DFT results

When GdIn17Se9S9 (P3m1) is calculated with r²SCAN+rVV10, the volume of the unit cell is 1142 Å³ and the number of atoms in the cell is 36. When AuCuSnBi (P3m1) is calculated with r2SCAN, the volume of the unit cell (Z = 1) is 88.93 Å³. When CsTlI3 (Pm-3m) is calculated with SevenNet-0 (machine-learned potential), the volume of the unit cell is 246.9 Å³ and the number of atoms in the cell is 5. When GdY (P-6m2) is calculated with PBEsol, the volume of the unit cell (2 atoms) is 62.18 Å³. We ran r2SCAN on YCl (P63/mmc) and found that its volume of the unit cell (4 atoms) is 88.72 Å³. We ran PBEsol on SrCa2O3 (P-3m1) and found that its volume of the unit cell is 88.09 Å³ and its number of atoms in the cell is 6. When V2GaN (P63/mmc) is calculated with r2SCAN, the volume of the unit cell is 93.28 Å³ and the number of formula units Z is 2. We ran LDA on SbP (P21) and found that its volume of the unit cell is 93.19 Å³ and its number of formula units Z is 2.